compound, symmetry, method, result
GaNb4B2P, P-6m2, DFT-r2SCAN, unscreened plasma energy of free electrons 2.17 eV; least unscreened plasma energy over polarisations 2.05 eV; lowest plasmon 20.40 eV; sunlight absorbed by an opaque piece 48 %; daylight through a 10 nm film 23 %; width of hyperbolic range 0.00 eV
InPdHo, P-62m, DFT-r2SCAN, unscreened plasma energy of free electrons 3.87 eV; least unscreened plasma energy over polarisations 3.03 eV; sunlight absorbed by an opaque piece 44 %; daylight through a 10 nm film 27 %; mean interband ε2 from 800 to 2500 nm 27
In2HfMg, P4/mmm, DFT-r2SCAN, unscreened plasma energy of free electrons 4.78 eV; least unscreened plasma energy over polarisations 4.63 eV; lowest plasmon 13.36 eV; sunlight absorbed by an opaque piece 38 %; daylight through a 10 nm film 14 %; width of hyperbolic range 0.00 eV
AlRuSc4, F-43m, DFT-r2SCAN, unscreened plasma energy of free electrons 1.10 eV; lowest plasmon 13.04 eV; sunlight absorbed by an opaque piece 41 %; daylight through a 10 nm film 20 %; mean interband ε2 from 800 to 2500 nm 47
Ni7Sn3, C2/m, DFT-r2SCAN, unscreened plasma energy of free electrons 3.78 eV; least unscreened plasma energy over polarisations 3.04 eV; lowest plasmon 16.15 eV; plasmonic quality −ε1/ε2 at 633 nm 0.45; sunlight absorbed by an opaque piece 39 %; daylight through a 10 nm film 32 %
YNb2Ga4, I4/mmm, DFT-r2SCAN, unscreened plasma energy of free electrons 3.61 eV; least unscreened plasma energy over polarisations 3.38 eV; lowest plasmon 16.28 eV; sunlight absorbed by an opaque piece 48 %; daylight through a 10 nm film 24 %; width of hyperbolic range 0.00 eV
SnMg5La6, Cmmm, DFT-r2SCAN, unscreened plasma energy of free electrons 2.22 eV; least unscreened plasma energy over polarisations 1.97 eV; lowest plasmon 10.87 eV; plasmonic quality −ε1/ε2 at 633 nm 0.29; sunlight absorbed by an opaque piece 41 %; daylight through a 10 nm film 26 %
Pt3Fe, I4/mmm, DFT-r2SCAN, unscreened plasma energy of free electrons 4.87 eV; least unscreened plasma energy over polarisations 4.59 eV; plasmonic quality −ε1/ε2 at 633 nm 0.23; sunlight absorbed by an opaque piece 32 %; daylight through a 10 nm film 13 %; width of hyperbolic range 0.00 eV